MACE-MPA-0+D3(BJ) (machine-learned potential) gives Pb<sub>2</sub>HfTiO<sub>6</sub> in P4mm a unit-cell volume of 136.1 Å³, a number of formula units Z of 1 and a volume per atom of 13.61 Å³.
DFT (r2SCAN) predicts that Ta<sub>4</sub>WZr<sub>2</sub>C<sub>7</sub> in Cm has a volume of the conventional unit cell of 322.4 Å³ and a number of atoms in the cell of 28.
DFT (r2SCAN) predicts that ZrNbAl in Pnma has a unit-cell volume of 231.5 Å³ and a number of atoms in the cell of 12.
DFT (LDA) gives tetragonal YNbO<sub>4</sub> a conventional cell volume of 282.3 Å³, a number of atoms in the cell of 24 and a volume per atom of 11.76 Å³.